Within r2SCAN meta-GGA, a random solid solution of Fe<sub>2.5</sub>V<sub>2.5</sub>SiB<sub>2</sub> (I4/mcm, #140) is found to have a mean sizes of spin moments in atomic spheres (Fe) of 2.34 μB and a mean sizes of spin moments in atomic spheres (V) of 0.11 μB.

A random solid solution of Co<sub>1−x</sub>Al<sub>x</sub> (x = 0.254) (Fm-3m, #225) was studied in r2SCAN meta-GGA, where its mean sizes of spin moments in atomic spheres (Co) equals 1.71 μB.

Within r2SCAN+U, a random solid solution of Ca<sub>x</sub>Sr<sub>1−x</sub>V<sub>4</sub>O<sub>9</sub> (x = 0.625) (P4/n, #85) is found to have a mean sizes of spin moments in atomic spheres (V) of 0.70 μB.

Within r2SCAN meta-GGA, a random solid solution of Zr<sub>2</sub>Si<sub>0.75</sub>Co<sub>0.25</sub> (I4/mcm, #140) is found to have a mean sizes of spin moments in atomic spheres (Co) of 1.04 μB.